DFT results

r2SCAN gives monoclinic rubidium neptunium nitride (RbNpN2) (C2/m) a hole effective mass along a of 2.1 mₑ and a mh* along b of 3.5 mₑ.

r2SCAN + SOC gives hole transport in cubic CaGeF6 (Fm-3m) (remark: The holes are so heavy that they may hop rather than move in bands, which the calculation assumes) a maximum power factor divided by relaxation time at room temperature of 27 ×10¹⁰ W/(m K² s), a maximum power factor divided by relaxation time at 600 K of 29 ×10¹⁰ W/(m K² s) and a maximum power factor divided by relaxation time at 900 K of 28 ×10¹⁰ W/(m K² s).

r2SCAN predicts that hexagonal lanthanum tantalum oxide (LaTa3O9) (P63/m) has a net magnetization of 0.00 μ_B/atom.

r2SCAN+U gives monoclinic strontium chromium niobium oxide (Sr2CrNbO6) (C2/m) a per-axis rms displacement of Sr atoms from equilibrium at 0 K of 0.041 Å, a per-axis rms displacement of Cr atoms from equilibrium at 0 K of 0.034 Å, a per-axis rms displacement of Nb atoms from equilibrium at 0 K of 0.030 Å and a per-axis rms displacement of O atoms from equilibrium at 0 K of 0.058 Å.

r2SCAN gives rhombohedral Ti2CuS4 a calculated density of 3.87 g/cm3.

r2SCAN with independent particles and HSE06's gap, at long wavelengths predicts that Be2GeSiN4 (I-4) has a zero-frequency birefringence at the independent-particle level of 0.000 and a n(0) (IPA) of 2.10.

r2SCAN gives monoclinic gold gallium antimonide (Au6Ga2Sb) (C2/m) a per-atom electron population of the occupied Sb(5s) states of 1.8, a normalized first moment of the occupied Sb 5s projected density of states about EF of -9.28 eV, a per-atom electron population of the occupied Sb(5p) states of 3.4 and a normalized first moment of the occupied Sb 5p projected density of states about EF of -3.52 eV.

r2SCAN gives tetragonal intermetallic SrCu4Zn8 (I4/mmm) a spectral extent of optical hyperbolicity of 0.00 eV and an average imaginary part of the interband relative permittivity (800–2500 nm) of 57.